BeMn2Si3(1 1 0) in P4mm, ISPIN = 1 by DFT-r2SCAN → vacuum work function 4.44 eV
Heusler InMgNi2(1 0 0), a half layer of Ni termination above MgIn by DFT-r2SCAN → vacuum work function 4.19 eV
Al2Cu2Ni2TiZr(0 0 1) in P-4m2, NiCu termination above TiAl by DFT-r2SCAN → vacuum work function 4.61 eV
Nb6PdTa5(0 0 1) in Immm, 20.6 Å thick film by optPBE-vdW → vacuum work function 4.72 eV
GaHfRh4Zn2(0 0 1) in P4/mmm, ZnGa termination above 2 Rh by DFT-r2SCAN → vacuum work function 3.16 eV
CaTaRh2 in P4/mmm, (001) surface by DFT-r2SCAN → vacuum work function 2.07 eV
CCoLa(0 1 0) in P2_1/c, 12.5 Å thick film by r2SCAN+rVV10 → vacuum work function 2.59 eV
AsCHf2(10-10) in P6_3/mmc by DFT-PBEsol → vacuum work function 4.30 eV
GeRhTa(1 1 2) in Pnma by DFT-r2SCAN → vacuum work function 4.67 eV
La5Ru2Sn in I4/mcm, (110) surface, ending in Ru over La4Ru2 by DFT-r2SCAN → vacuum work function 3.14 eV
ZrNb4Mn5 in P4/mmm, (110) surface, 8.6 Å film by MS-PBEl → vacuum work function 4.33 eV
Ga2HfPt4Y(11-20) in P-6m2, 10.7 Å thick film by DFT-r2SCAN → vacuum work function 4.29 eV
Nb6Sn6Y(0001) in P6/mmm by DFT-r2SCAN → vacuum work function 4.99 eV
SrCaGe2 in Pmc21, (102) surface, ending in Ge over Sr by DFT-r2SCAN → vacuum work function 3.22 eV
Sc3AgAl3Si2 in P-62m, (11-21) surface, ending in 2 Si over 2 Sc by DFT-r2SCAN → vacuum work function 4.14 eV
Ge2MnPd3(0 1 1) in Pnma by DFT-r2SCAN → vacuum work function 4.16 eV